With r2SCAN, we obtain for the (100) surface plane of Heusler Pd<sub>2</sub>HfAl (terminated by half a layer of Pd over HfAl) a tensile surface stress averaged over directions of 2.9 N/m.

Calculations on the (001) surface of SrCa2LaTe4 in P2/m (ending in half a plane of SrCa over 2 Te) with r2SCAN+rVV10 yield a tensile surface stress averaged over directions of 0.0 N/m.

With r2SCAN, we obtain for the (110) surface of CuAl5S8 in F-43m (ending in S (out of AlS2) over AlS (out of AlS2) and CuAl3S4) a tensile surface stress averaged over directions of 0.2 N/m.

With r2SCAN, we obtain for the (001) surface of AgTaS3 in Cmcm (ending in half a plane of Ag over S) a tensile surface stress averaged over directions of 1.7 N/m.

Calculations on the (20-3) surface of Ti3W in P21/m (ending in Ti (out of Ti3W) over Ti2W (out of Ti3W) and Ti3W) with r2SCAN yield a tensile surface stress averaged over directions of 1.1 N/m.

With r2SCAN+rVV10, we obtain for the (100) surface plane of triclinic C<sub>22</sub>H<sub>34</sub>Co<sub>2</sub>N<sub>2</sub>O<sub>20</sub> in P-1 (terminated by O (out of CO) over half a layer of H, CO, O, half a layer of H, H, C (out of CO) and C) a tensile surface stress averaged over directions of 0.3 N/m.

With r2SCAN, we obtain for the (001) surface plane of tetragonal barium copper gold antimonide Ba<sub>2</sub>Cu<sub>3</sub>AuSb<sub>4</sub> in P-4m2 (terminated by half a layer of CuAu over Sb) a tensile surface stress averaged over directions of -0.6 N/m.

Calculations on the (110) surface of LiBa2N in P42/nmc (ending in Ba over N) with r2SCAN+rVV10 yield a tensile surface stress averaged over directions of 0.1 N/m.